Computed values

Q: What does PET-MAD-S 1.6 (machine-learned potential) give for chalcopyrite CdGeP₂ (I-42d)?
A: The unit cell volume (16 atoms) is 360.0 Å³.

Q: What does r2SCAN give for TcCo₂Al₄ intermetallic (R-3m)?
A: The unit cell volume (hexagonal axes, Z = 3) is 285.4 Å³ and the volume per atom is 13.59 Å³.

Q: What does r²SCAN+rVV10 give for KNaSnS2 (C2/m)?
A: The conventional cell volume (20 atoms) is 553.8 Å³.

Task: estimate the r2SCAN result for the tantalum tungsten molybdenum arsenide TaW₂MoAs₄ (Pmm2).
Answer: conventional cell volume 131.6 Å³, number of formula units Z 1 and volume per atom 16.45 Å³

Task: estimate the rev-vdW-DF2 result for Ge₄SSe₃ (Pm).
Answer: volume of the conventional unit cell 183.6 Å³, number of atoms in the cell 8 and volume per atom 22.95 Å³

Q: What does PBEsol give for the cadmium oxide CdO (Fm-3m)?
A: The volume of the conventional unit cell is 102.9 Å³ and the number of atoms in the cell is 8.

Task: estimate the PBEsol result for Hf₂ZnAl intermetallic (P4/mmm).
Answer: cell volume 71.00 Å³ and number of formula units Z 1

Task: estimate the r²SCAN+rVV10 result for LiBiO2 (P4/nmm).
Answer: unit-cell volume 109.8 Å³, number of formula units Z 2 and volume per atom 13.72 Å³

Q: What does PBEsol give for CdGeN2 (P3m1)?
A: The unit cell volume is 53.65 Å³ and the number of atoms in the cell is 4.

Q: What does r2SCAN give for vacancy-ordered double perovskite Rb₂PdBr₆?
A: The unit cell volume (36 atoms) is 1154 Å³ and the volume per atom is 32.06 Å³.

Q: What does PBEsol give for Cs₄SeSO₆ (P3m1)?
A: The volume of the unit cell (12 atoms) is 285.5 Å³ and the volume per atom is 23.79 Å³.

Q: What does PBEsol give for Zr₄Cu₂Au₂AlGa₃ (Cmm2)?
A: The conventional cell volume is 451.0 Å³ and the number of atoms in the cell is 24.

Q: What does r2SCAN give for Be₂(BO₃)F (R-3c)?
A: The unit cell volume (hexagonal axes) is 425.5 Å³ and the number of atoms in the cell is 42.

Task: estimate the PET-OMat-S (machine-learned potential) result for the gallium indium arsenide Ga₂InAs₃ (P3m1).
Answer: volume of the unit cell (Z = 1) 154.7 Å³

Q: What does MS-B86bl give for Mg2PN3 (Cmc21)?
A: The cell volume V (24 atoms) is 264.0 Å³ and the volume per atom is 11.00 Å³.

Task: estimate the PBEsol result for Ga2SbAs (Pmn21).
Answer: volume of the conventional unit cell 204.0 Å³ and number of formula units Z 2

Task: estimate the PBE+D3(BJ) result for the hafnium zirconium sulfide HfZrS₆ (Pm).
Answer: unit cell volume 160.3 Å³ and number of atoms in the cell 8

Q: What does PBEsol give for the indium lead selenide InPbSe₂ (P4/mmm)?
A: The cell volume (Z = 1) is 106.3 Å³.

Q: What does MACE-MPA-0 (machine-learned potential) give for the barium indium tin oxide BaIn₂SnO₆ (P4/mmm)?
A: The unit cell volume (10 atoms) is 148.7 Å³ and the volume per atom is 14.87 Å³.

Q: What does r²SCAN+rVV10 give for the lutetium indium sulfide LuIn₂S₄ (Imma)?
A: The unit-cell volume is 676.5 Å³ and the number of atoms in the cell is 28.

Task: estimate the HSE06 result for Pb₂CdS₂Se (C2/m).
Answer: volume of the conventional unit cell 611.6 Å³ and number of formula units Z 4

Q: What does r2SCAN give for Ge₄PbC₃ (P3m1)?
A: The unit-cell volume (8 atoms) is 130.6 Å³.

Q: What does MEAM (force field) give for Ni (Im-3m)?
A: The unit cell volume (2 atoms) is 21.82 Å³.

Q: What does r2SCAN give for the thallium indium scandium oxide TlIn₃Sc₄O₈ (Pm)?
A: The conventional cell volume is 274.4 Å³, the number of atoms in the cell is 16 and the volume per atom is 17.15 Å³.